Simulation summary

compound, symmetry, theory, mean electron effective mass [electron masses]
SnCdNaCsS4, I-4, MS0, 0.34
La4O4ICl3, P4mm, r²SCAN+rVV10, 0.96